Q: What does DFT-r2SCAN give for tetragonal Pa5Ni4In (P4/m, no. 83)?
A: The calculated density is 12.98 g/cc, the E_compound − E_competing phases is 13 meV/atom, the cohesive energy per atom is 5.61 eV atom⁻¹ and the N(EF) is 0.97 per eV per atom.

Q: What does DFT-r2SCAN give for tetragonal Zr2Ti2BiAs (I4mm, no. 107)?
A: The calculated density is 7.88 g/cc.

Q: What does r2SCAN+rVV10 give for melt-quenched amorphous La2O3-TiO2-ZrO2-SiO2 (35.7 mol% TiO2, 14.3 mol% ZrO2 and 7.1 mol% SiO2, balance La2O3) (remark: a learned potential made the glass)?
A: The mass density (ρ) is 5.59 g/cc.

Task: estimate the DFT-r2SCAN result for Ti4AlC3 (P63/mmc).
Answer: calculated density 4.38 g/cc, E_compound − E_competing phases -2 meV/atom, cohesive energy per atom 6.56 eV atom⁻¹ and N(EF) 0.23 per eV per atom

Task: estimate the r2SCAN+U result for cubic VMoF6 (Fm-3m, no. 225).
Answer: calculated density 3.41 g/cc

Q: What does DFT-r2SCAN give for tetragonal Ti2MoMn (P4/mmm, no. 123)?
A: The calculated density is 6.53 g/cc.

Q: What does DFT-r2SCAN give for orthorhombic MgMn3STe3 (Amm2, no. 38) (remark: not the ground state)?
A: The calculated density is 4.213 g/cc, the average distance from each atom to its closest neighbor is 2.618 angstrom, the lattice parameter a is 4.379 angstrom, the b lattice parameter is 8.785 angstrom, the length of lattice vector c is 12.38 angstrom and the average distance from the Mn site to its 4 nearest neighbors is 2.675 angstrom.

Q: What does DFT-r2SCAN give for tetragonal Ti3MoIr (I4mm, no. 107)?
A: The calculated density is 9.26 g/cc, the E_compound − E_competing phases is 84 meV/atom, the cohesive energy per atom is 5.84 eV atom⁻¹ and the N(EF) is 1.09 per eV per atom.

Task: estimate the r2SCAN+rVV10 result for melt-quenched amorphous Si0.76Al0.24O0.63N0.83 (remark: a learned potential made the glass).
Answer: mass density (ρ) 2.899 g/cc, E 184.605 GPa, average cation CN 4.041, average distance between bonded atoms 1.735 angstrom and formation energy per atom -1.862 eV atom⁻¹

Task: estimate the DFT-PBEsol result for trigonal Ir5Al7 (P3m1, no. 156).
Answer: calculated density 10.98 g/cc, average distance from each atom to its closest neighbor 2.571 angstrom, lattice parameter a 2.843 angstrom, length of lattice vector c 24.84 angstrom and average distance from the Al site to its 12 nearest neighbors 2.756 angstrom

Task: estimate the r2SCAN+rVV10 result for amorphous Sb33S67 (remark: a learned potential made the glass).
Answer: mass density (ρ) 3.79 g/cc

Task: estimate the rev-vdW-DF2 result for α-germanium monoselenide.
Answer: calculated density 5.36 g/cc and E_compound − E_competing phases 7 meV/atom
In experiments on GeSe (Pnma), the density is 5.56 g/cm³ (orthorhombic).

Q: What does DFT-r2SCAN give for MgThN2 (R-3m)?
A: The calculated density is 8.00 g/cc, the E_compound − E_competing phases is 141 meV/atom and the cohesive energy per atom is 5.62 eV atom⁻¹.

Q: What does DFT-r2SCAN give for Lu4IrCd (F-43m)?
A: The calculated density is 11.43 g/cc, the E_compound − E_competing phases is -5 meV/atom, the cohesive energy per atom is 4.81 eV atom⁻¹ and the N(EF) is 0.84 per eV per atom.

Q: What does DFT-r2SCAN give for orthorhombic CaCoSi2 (Cmcm, no. 63)?
A: The calculated density is 3.89 g/cc, the E_compound − E_competing phases is 58 meV/atom, the cohesive energy per atom is 4.52 eV atom⁻¹ and the N(EF) is 0.34 per eV per atom.

Task: estimate the DFT-r2SCAN result for orthorhombic Ca2ZnO3 (Cmc2_1, no. 36).
Answer: calculated density 3.65 g/cc, E_compound − E_competing phases 99 meV/atom and cohesive energy per atom 4.94 eV atom⁻¹

Task: estimate the r2SCAN+rVV10 result for trigonal ThTe2 (thorium ditelluride) (P-3m1, no. 164).
Answer: calculated density 6.74 g/cc, E_compound − E_competing phases 79 meV/atom and cohesive energy per atom 5.13 eV atom⁻¹

Task: estimate the r2SCAN+rVV10 result for melt-quenched amorphous Ta2O5-Al2O3 (39 mol% Al2O3, balance Ta2O5) (remark: a learned potential made the glass).
Answer: mass density (ρ) 6.267 g/cc, E 96.993 GPa, average cation CN 5.177, average distance between bonded atoms 1.907 angstrom and formation energy per atom -3.081 eV atom⁻¹

Task: estimate the DFT-PBEsol result for hexagonal Ti2AuAgAl2 (P-6m2, no. 187).
Answer: calculated density 7.842 g/cc, average distance from each atom to its closest neighbor 2.642 angstrom, lattice parameter a 4.423 angstrom, length of lattice vector c 5.681 angstrom and average distance from the Au site to its 11 nearest neighbors 2.810 angstrom

Q: What does DFT-r2SCAN give for orthorhombic Ta4BeSi3As4 (Amm2, no. 38)?
A: The calculated density is 9.83 g/cc, the E_compound − E_competing phases is 27 meV/atom, the cohesive energy per atom is 5.57 eV atom⁻¹ and the N(EF) is 0.26 per eV per atom.

Q: What does DFT-r2SCAN give for MgV2N3 (P63/mmc)?
A: The calculated density is 5.27 g/cc, the E_compound − E_competing phases is 61 meV/atom, the cohesive energy per atom is 5.43 eV atom⁻¹ and the N(EF) is 0.49 per eV per atom.

Q: What does DFT-r2SCAN give for monoclinic Ge2B2O7 (C2, no. 5)?
A: The calculated density is 3.57 g/cc, the E_compound − E_competing phases is 36 meV/atom and the cohesive energy per atom is 5.75 eV atom⁻¹.

Task: estimate the r2SCAN+rVV10 result for melt-quenched amorphous SiO2-B2O3 (30.7 mol% B2O3, balance SiO2) (remark: a learned potential made the glass).
Answer: mass density (ρ) 2.016 g/cc, E 36.294 GPa, average cation CN 3.523, average distance between bonded atoms 1.518 angstrom and formation energy per atom -2.775 eV atom⁻¹

Q: What does r2SCAN+rVV10 give for monoclinic Mn2Sc2S5 (C2/m, no. 12)?
A: The calculated density is 3.44 g/cc and the cohesive energy per atom is 5.09 eV atom⁻¹.